Computed values

Q: What does r2SCAN+rVV10 give for Ba$_{4}$BiTe$_{2}$Br in I4/mmm?
A: The m$_{e}$* (DOS) is 0.78 m_e, the effective density of states for electrons at T = 300 K is 1.7e+19 cm⁻³, the energy distance from the lowest conduction band to the next is 0.00 eV, the m$_{h}$ is 0.43 m_e, the valence band DOS mass is 0.70 m_e and the hole effective density of states (Nv) at 300 K is 1.5e+19 cm⁻³.

Task: estimate the r²SCAN result for ZrNbCAs in P-3m1 (+2.4% biaxial strain in the (10-10) plane).
Answer: lattice parameter c 25.00 Å, density ρ 7.139 g/cc, mean nearest-neighbor separation 2.389 Å, shortest bond length from Nb to its first coordination sphere 2.232 Å, maximum first-shell bond length around niobium 2.306 Å and strain along the (10$\bar{1}$0) plane normal -1.989 %

Task: estimate the r²SCAN result for potassium cyanide in P4/mmm.
Answer: volume 25.2 A^3/atom

Task: estimate the PET-OMat-S (machine-learned potential) result for ordered Sn$_{0.25}$Si$_{0.625}$Ge$_{0.125}$ in Pm.
Answer: formation energy from the elements 0.10 eV atom⁻¹

Task: estimate the HSE06+D3 result for a neutral S monovacancy in ordered W$_{0.5}$Mo$_{0.5}$S$_{2}$ in Pmma (S-rich).
Answer: formation energy 3.42 eV

Q: What does HSE06 give for Sc3SbO7 in P21?
A: The calculated band-gap energy is 5.47 eV.

Q: What does r2SCAN+U give for CoNpF$_{6}$ in R$\bar{3}$m?
A: The F 2p orbital occupancy per atom is 5.5 and the occupied F 2p band center relative to the valence band maximum is -3.83 eV.

Task: estimate the r²SCAN result for AlSi$_{6}$ in Imma.
Answer: net magnetic moment μ 0.00 μB per atom